Compound & Symmetry & Functional & Remark & Total magnetic moment [μB per formula unit] \\
\hline
K-natrolite (K$_{2}$Al$_{2}$Si$_{3}$O$_{10}$·2H$_{2}$O) & - & r2SCAN+rVV10 & - & 0.00 \\
orthorhombic La$_{2}$IrSi$_{3}$ & C222$_{1}$ & r2SCAN+rVV10 & - & 0.00 \\
cubic NbNiCo$_{4}$ & F$\bar{4}$3m & DFT (LDA) & - & 3.87 \\
tetragonal LaY & P4/mmm & DFT-r2SCAN & - & 0.00 \\
cubic TlBiS$_{2}$ & Fd$\bar{3}$m & DFT-PBE & - & 0.00 \\
VNi3P3 & C2/m & r2SCAN+rVV10 & - & 0.00 \\
W2Ru7Co3 & Pm & DFT-PBEsol & - & 0.38 \\
orthorhombic TiFeH$_{2}$ & Pmma & PW91 & another spin order may be lower & 1.13 \\
rhombohedral Ba$_{2}$La$_{12}$PdTe$_{13}$ & R$\bar{3}$ & r2SCAN+rVV10 & the magnetic order is undecided & 1.11 \\
Ti3Pd2PtIn3 & P-62m & HISS & another spin order may be lower & 3.55 \\
tetragonal SmGa$_{3}$Al & I$\bar{4}$m2 & DFT-r2SCAN & 4f moments left out & 0.00 \\
hexagonal Zr$_{6}$Si$_{2}$B & P$\bar{6}$2m & DFT-r2SCAN & - & 0.00 \\
hexagonal LaCeCu$_{2}$Sn$_{2}$ & P$\bar{6}$m2 & RPBE & another spin order may be lower & 0.91 \\
monoclinic KCuCr$_{2}$O$_{8}$ & C2/m & r2SCAN+U & the magnetic order is undecided & 2.00 \\
orthorhombic Ba$_{5}$Ti$_{3}$O$_{11}$ & Amm2 & DFT-r2SCAN & - & 0.00 \\
monoclinic CoGe$_{2}$I$_{6}$ & C2/m & DFT-PBEsol & another spin order may be lower & 3.00 \\